Simulation summary

compound  symmetry  case  method  remark  result
kesterite-type Cu₂ZnSnSe₄  -  electrons  HSE06 + spin-orbit coupling  -  maximum S²σ/τ at 300 K 3.5 ×10¹⁰ W/(m K² s); maximum S²σ/τ at 600 K 12 ×10¹⁰ W/(m K² s); maximum S²σ/τ at 900 K 22 ×10¹⁰ W/(m K² s)
AlBSiON glass (18.4 at.% Al, 13.3 at.% B, 7.4 at.% Si, 57.8 at.% O and 3 at.% N)  -  -  r2SCAN+rVV10  a learned potential made the glass  cv (harmonic, 500 K) 1.06 J/g·K; cv (harmonic, 600 K) 1.14 J/g·K
KLiTcBr₆  P3̄1c  -  r2SCAN+rVV10  -  ΔEf -1.1 eV atom⁻¹
Sr₉Bi₂Te₆  P2₁/c  -  r2SCAN+rVV10  -  shear modulus 19 GPa; Young's modulus E 47 GPa
C₅H₂Br₂S₃  P2₁/c  -  r2SCAN+rVV10 shifted to the HSE06 gap  -  absorption threshold for vertical transitions at α = 1 μm⁻¹ 3.96 eV; calculated offset of the absorption onset above the band gap 0.21 eV; absorption threshold for vertical transitions at α = 10 μm⁻¹ 4.14 eV; optical absorption coefficient for vertical transitions at a wavelength of 589 nm 0.00 per μm; ideal solar cell efficiency for a 0.5 μm thick absorber with direct absorption only 0.1 %
Ni₃O₄  Cmmm  -  r2SCAN  -  shear modulus 86 GPa; Young's modulus E 220 GPa
ZnSiO₃  Ibam  -  GW (G0W0@r2SCAN)  -  calculated VBM–CBM gap 6.4 eV
Gd₃CdAlS₇ (101̄0) surface  P6₃  half a layer of Cd termination above S  r2SCAN  -  vertical relaxation of surface cadmium (negative towards the centre of the slab) -0.25 angstrom
Hf₆NiPd₅Ga₆  P6̄  mid pair  r2SCAN  -  shortest Ni···Ni pair distance d_min 3.872 angstrom
CaLaBi6  P4/mmm  -  r2SCAN+rVV10  -  average Ca Bader charge 1.38 e; average La Bader charge 1.43 e; average Bi Bader charge -0.47 e
Ba3HgTe3  P4/nmm  -  r2SCAN+rVV10  -  ΔEf -1.8 eV atom⁻¹
SnTe(100) [Fm3̄m] with a ZrS₂(0001) [P3̄m1] overlayer  -  -  r2SCAN+rVV10  -  separation work 0.376 J/m2; shortest interatomic distance across the interface 3.26 angstrom; interface dipole potential step ΔV 1.02 eV